We ran DFT (PBEsol) on ordered Sc0.5Al0.5N in R-3m (remark: without LO-TO splitting) and found that its highest-frequency Γ mode without LO–TO splitting is 680 cm^-1.